Calculated properties

formula; symmetry; theory; remark; net magnetization [μB/atom]
orthorhombic Rb2MnSe2; Ibam; r2SCAN; -; 0.0
Sc4Zr3O12; P-1; r2SCAN; -; 0.0
CsCrSbO6; P21/m; r2SCAN; -; 0.0
trigonal BaMn2N2; P-3m1; r²SCAN+rVV10; -; 0.0
tetragonal Nb2CoB2H; P4/mbm; r2SCAN; -; 0.0
SrUO4; Pbcm; r2SCAN; -; 0.0
hexagonal CaGaGe; P63/mmc; r²SCAN+rVV10; -; 0.0
hexagonal KSn2IrS6; P63/mcm; r2SCAN; -; 0.0
NaLiSi2C4; P3m1; r2SCAN; -; 0.0
CrGeSbO6; P42nm; r²SCAN+U; -; 0.0
rhombohedral potassium trifluorostannate(II) (KSnF3); R3c; PBEsol; -; 0.0
monoclinic aluminium orthophosphate (AlPO4); C2; PBEsol; -; 0.0
rhombohedral LuCd2TaO6; R-3; r²SCANh; -; 0.0
tetragonal Na3Sm2Tl4; I4/mmm; r2SCAN; "4f moments left out; the magnetic order is undecided"; 0.1
rhombohedral TmPd4In3; R-3m; PBE; 4f moments left out; 0.0
orthorhombic Li2MgZrO4; Imm2; r2SCAN; -; 0.0